Task: estimate the r²SCAN+U result for Fe$_{2}$GdO$_{6}$Y in Pmc2$_{1}$.
Answer: ΔE$_{hull}$ 1 meV/atom and theoretical density 6.60 g/cm³

Q: What does r2SCAN give for B$_{2}$F$_{8}$InNa in P-3?
A: The ΔE$_{hull}$ is 8 meV/atom, the E$_{coh}$ is 4.85 eV per atom and the theoretical density is 2.90 g/cm³.

Q: What does r²SCAN+rVV10 give for PS$_{10}$Ti$_{2}$ in P2$_{1}$2$_{1}$2?
A: The ΔE$_{hull}$ is 8 meV/atom, the E$_{coh}$ is 4.16 eV per atom and the theoretical density is 2.39 g/cm³.

Task: estimate the r²SCAN+U+rVV10 result for Cl$_{6}$GaTiTl$_{2}$ in P-1.
Answer: ΔE$_{hull}$ 62 meV/atom, theoretical density 4.53 g/cm³ and formation energy per atom including spin-orbit coupling -1.337 eV per atom

Q: What does r²SCAN+U give for AcCrO$_{6}$Sb in Cc?
A: The ΔE$_{hull}$ is 17 meV/atom, the theoretical density is 6.58 g/cm³ and the formation energy per atom including spin-orbit coupling is -2.482 eV per atom.

Task: estimate the r²SCAN+rVV10 result for RbS$_{2}$Tb in R-3m (remark: 4f levels left out).
Answer: ΔE$_{hull}$ 0.0 meV/atom and theoretical density 4.72 g/cm³

Task: estimate the r²SCAN+rVV10 result for RbCaI3 in Cmcm.
Answer: ΔE$_{hull}$ 0.0 meV/atom, E$_{coh}$ 3.30 eV per atom, theoretical density 4.11 g/cm³ and formation energy per atom including spin-orbit coupling -1.801 eV per atom

Task: estimate the r²SCAN+rVV10 result for Cl$_{8}$In$_{2}$KTa in P-1.
Answer: ΔE$_{hull}$ 70 meV/atom, E$_{coh}$ 3.62 eV per atom, theoretical density 3.49 g/cm³ and formation energy per atom including spin-orbit coupling -1.533 eV per atom

Task: estimate the r²SCAN+rVV10 result for Cs$_{6}$OS$_{6}$Si$_{2}$ in P2$_{1}$/c.
Answer: ΔE$_{hull}$ 0.0 meV/atom, E$_{coh}$ 3.97 eV per atom and theoretical density 3.68 g/cm³

Task: estimate the r²SCAN+rVV10 result for AsBiS$_{3}$ in Pnma.
Answer: ΔE$_{hull}$ 49 meV/atom, E$_{coh}$ 3.23 eV per atom, theoretical density 5.38 g/cm³ and formation energy per atom including spin-orbit coupling -0.202 eV per atom

Q: What does r²SCAN+U give for O$_{5}$PuSb in C2/c?
A: The ΔE$_{hull}$ is 10 meV/atom and the theoretical density is 7.64 g/cm³.

Task: estimate the r²SCAN+rVV10 result for As$_{6}$Ba$_{3}$Pr$_{2}$U in C2/m (remark: 4f levels left out).
Answer: ΔE$_{hull}$ 44 meV/atom, theoretical density 6.22 g/cm³ and formation energy per atom including spin-orbit coupling -1.401 eV per atom

Q: What does r²SCAN+rVV10 give for FITl in P2$_{1}$/c?
A: The ΔE$_{hull}$ is 56 meV/atom, the E$_{coh}$ is 2.79 eV per atom, the theoretical density is 6.93 g/cm³ and the formation energy per atom including spin-orbit coupling is -1.167 eV per atom.

Task: estimate the r²SCAN+rVV10 result for BrCe$_{4}$I$_{3}$O$_{4}$ in P4mm.
Answer: ΔE$_{hull}$ 4 meV/atom, E$_{coh}$ 5.93 eV per atom and theoretical density 6.13 g/cm³

Task: estimate the r²SCAN+rVV10 result for Ba2SrGa2As4 in C2/m.
Answer: ΔE$_{hull}$ 20 meV/atom, E$_{coh}$ 3.80 eV per atom and theoretical density 5.31 g/cm³

Q: What does r²SCAN+rVV10 give for Cl$_{6}$TaTl$_{2}$ in C2/m?
A: The ΔE$_{hull}$ is 18 meV/atom, the E$_{coh}$ is 3.79 eV per atom, the theoretical density is 5.66 g/cm³ and the formation energy per atom including spin-orbit coupling is -1.421 eV per atom.

Q: What does r2SCAN give for CsP$_{3}$Zn$_{4}$ in P4/mmm?
A: The ΔE$_{hull}$ is 0.0 meV/atom, the E$_{coh}$ is 2.51 eV per atom and the theoretical density is 4.72 g/cm³.

Task: estimate the r2SCAN result for BrEu$_{2}$Ni$_{2}$ in P-6m2.
Answer: ΔE$_{hull}$ 0.0 meV/atom, E$_{coh}$ 3.83 eV per atom and theoretical density 7.04 g/cm³

Q: What does r2SCAN give for La$_{4}$O$_{7}$Pd in C2/m?
A: The ΔE$_{hull}$ is 6 meV/atom, the E$_{coh}$ is 6.51 eV per atom and the theoretical density is 6.92 g/cm³.

Task: estimate the r²SCAN+U+rVV10 result for Cl$_{6}$Fe in P-1.
Answer: ΔE$_{hull}$ 91 meV/atom and theoretical density 2.59 g/cm³

Q: What does r²SCAN+rVV10 give for BiCl$_{6}$FrPb in P312?
A: The ΔE$_{hull}$ is 71 meV/atom, the theoretical density is 4.07 g/cm³ and the formation energy per atom including spin-orbit coupling is -1.436 eV per atom.

Task: estimate the r²SCAN+rVV10 result for C$_{7}$H$_{9}$NO$_{3}$ in P2$_{1}$2$_{1}$2$_{1}$.
Answer: ΔE$_{hull}$ 371 meV/atom, E$_{coh}$ 4.60 eV per atom and theoretical density 1.49 g/cm³

Task: estimate the r2SCAN result for Ag$_{2}$S$_{4}$SiSn in Pmn2$_{1}$.
Answer: ΔE$_{hull}$ 11 meV/atom, E$_{coh}$ 3.65 eV per atom, theoretical density 4.47 g/cm³ and formation energy per atom including spin-orbit coupling -0.462 eV per atom

Q: What does r²SCAN+rVV10 give for AgSbSnTe$_{3}$ in P2$_{1}$/m?
A: The ΔE$_{hull}$ is 52 meV/atom, the E$_{coh}$ is 2.95 eV per atom, the theoretical density is 6.74 g/cm³ and the formation energy per atom including spin-orbit coupling is -0.114 eV per atom.